DFT results

When AlPt$_{15}$Mn$_4$ (P4/mmm, No. 123) is calculated with DFT-r2SCAN, the principal EFG component V$_{zz}$ at the Al site is -0.19 ×10²¹ V/m², the Al-site field-gradient asymmetry parameter is 0.00, the absolute value of the nuclear quadrupole coupling constant of aluminum is 0.672 MHz and the highest nuclear quadrupole resonance frequency of aluminum is 0.202 MHz.
We ran HSE06+SOC on In0.75Al0.1875Ga0.0625As/In0.0625Al0.9375Sb on AlAs0.125Sb0.875(001) and found that its electron barrier from the first layer into the second layer is 1.161 eV, its hole barrier from the first layer into the second layer is -0.299 eV, its calculated bandgap of the first layer is 0.529 eV and its calculated bandgap of the second layer is 1.391 eV.
We ran r2SCAN+rVV10 on Bi$_2$Sn$_6$Pd (P$\bar{6}$2m, No. 189) and found that its principal EFG component V$_{zz}$ at the Pd site is -0.83 ×10²¹ V/m², its Pd-site field-gradient asymmetry parameter is 0.00, its absolute value of the nuclear quadrupole coupling constant of palladium is 13.2 MHz, its highest nuclear quadrupole resonance frequency of palladium is 3.97 MHz, its principal EFG component V$_{zz}$ at the Bi site is -27.3 ×10²¹ V/m² and its Bi-site field-gradient asymmetry parameter is 0.00.
When UN (R-3m) is calculated with DFT-r2SCAN, the maximum on-site magnetic moment is 1.55 μ_B, the saturation magnetization is 0.00 T, the magnitude of the spin polarization at the Fermi level is 0.00 % and the energy advantage of parallel spin alignment over the best alternative arrangement is -16 meV per magnetic atom. Measurements on UN (phase not stated) find an ordered moment of 0.75 μB (for U, 12 K, neutron diffraction).
We ran DFT-r2SCAN on Cd$_4$SnTe$_5$ (R3m, No. 160) and found that its electron effective mass is 0.17 m_e.
When HT-TiPtGe (Pnma) is calculated with r2SCAN+SOC (remark: The undoped crystal's own electrons and holes change the coefficient by 10 μV/K or more up to 10²⁰ per cm³ at 300 K, up to 10²¹ at 600 K and up to 10²¹ at 900 K, and the second set's often at heavier doping and lower temperature too. Those values hang on the overlap, and on giving electrons and holes the same relaxation time. HSE06 gives these bands no gap), the n$_i$(300 K) is 1.2e+20 per cm³, the n$_i$(600 K) is 3.1e+20 per cm³ and the n$_i$(900 K) is 6.4e+20 per cm³.
When NdThGeTaO8 (C2) is calculated with DFT-r2SCAN, the mean atomic volume is 13 Å^3/atom.
We ran r2SCAN+U on AlCeK$_2$Si$_4$O$_{12}$ (C2/c, No. 15) and found that its bulk modulus B$_0$ is 48 GPa.